Simulation summary

C8H8CdN6S2 (space group P21/c) by r2SCAN+rVV10 -> me* 2.90 m_0
C₁₂H₁₁IO (space group P1̄) by r2SCAN+rVV10 -> me* 1.90 m_0
Na2InGaTe4 (space group I-4) by DFT-r2SCAN -> me* 0.24 m_0
SnPt₂Se₆ (space group C2/m) by r2SCAN+rVV10 -> me* 0.42 m_0
GaAlBAs3 (space group Cm) by DFT-r2SCAN (remark: doubtful) -> me* 0.27 m_0
Bi₂NiInO₆ (space group Pc) by r2SCAN+U -> me* 4.40 m_0
Hf2N2Se (space group P63/mmc), +1.6% biaxial strain in the (0001) plane, other dimensions held by MS0 -> me* 0.44 m_0
C₈H₆CrSe₄ (space group P1̄) by DFT (LDA) (remark: doubtful) -> me* 1.47 m_0
silicon(IV) selenide (space group P2₁/c) by r2SCAN+rVV10 -> me* 0.64 m_0
CuCNSe (space group P6₃mc) by TASK (remark: doubtful) -> me* 1.05 m_0
CaP₆N₁₂H₄ (space group Cmce) by DFT-r2SCAN -> me* 0.74 m_0
LiNbIrTl (space group F-43m) by BLYP -> me* 0.32 m_0
LaPtSbO₆ (space group P3̄1c) by DFT-r2SCAN -> me* 2.57 m_0
K₂ThI₂Br₄ (space group I4/mmm) by r2SCAN+rVV10 -> me* 7.30 m_0
LiHgVO₄ (space group P4̄2₁m) by r2SCAN+rVV10 -> me* 1.10 m_0
Li₂BiNpTe₄ (space group P2/m) by r2SCAN+rVV10 -> me* 0.34 m_0